Calculated properties

## CaGa4Ni4 (P4_2/nmc)
r2SCAN results
average Bader volume per Ca atom: 13.2 Å3
average Bader volume per Ni atom: 14.4 Å3
average Bader volume per Ga atom: 15.3 Å3

## Ag2Au6In (C2/m)
r2SCAN results
average Bader volume per Ag atom: 15.8 Å3
average Bader volume per Au atom: 18.9 Å3
average Bader volume per In atom: 15.8 Å3